DFT results

Compound & Symmetry & Functional & m$_h$* (Fröhlich model) [m0] & Fröhlich-model mass m* of conduction electrons [m0] \\
\hline
lutetium zirconium oxide (Lu$_4$Zr$_3$O$_{12}$) & P1, No. 1 & r2SCAN & 9.5 & 5.1 \\